Computed values

| formula | symmetry | measured | theory | remark | formation enthalpy [eV/atom] |
|---|---|---|---|---|---|
| KNaZr2O6 | Cm | - | HSE06 | - | -2.57 |
| VBO4 | Pnma | - | r2SCAN+rVV10 | - | -2.49 |
| Nb2Pt | P4/nmm | - | rev-vdW-DF2 | - | -0.38 |
| Pt4GaSb | P4/mmm | - | r2SCAN | - | -0.44 |
| MgNbRuAl | F-43m | - | PBEsol | - | -0.30 |
| ZrTi2Sn2Se10 | C2/m | - | LDA | doubtful: it includes the strain energy of another functional's geometry | -0.82 |
| Cs4Ge(P2Se6)2 | Pca2_1 | - | PBE | it relaxed far from the starting structure | -0.59 |
| protactinium metal (Pa) | I4/mmm | - | r2SCAN | - | 0.00 |
| HfNbPtS6 | P3m1 | - | r2SCAN | doubtful: it includes the strain energy of another functional's geometry | -1.14 |
| LiMgPdSn | F-43m | - | revTPSS | - | -0.61 |
| AgSn | I4/m | - | PET-OMAD-S (machine-learned potential) | - | 0.02 |
| scandium(III) oxide (Sc2O3) | P6_3/mmc | Sc2O3 (Ia-3): formation enthalpy -1870 kJ/mol | RPA@r2SCAN | - | -3.73 |